Simulation summary

crystal, symmetry, theory, result
Dy₄CrGa₁₂, "Im3̄m, no. 229", DFT-r2SCAN, unit cell volume 632.7 Å³; number of formula units Z 2
NiS2, P-3m1, rVV10, cell volume V (3 atoms) 48.54 Å³